DFT results

SCAN predicts that a Mg interstitial defect (Mg<sub>i</sub>) in indium iridium oxide InIr<sub>2</sub>O<sub>6</sub> in No. 11 (remark: may include the filling of a band) has an interstitial magnesium binding energy of 3.58 eV and a single-Mg insertion potential of 1.79 V.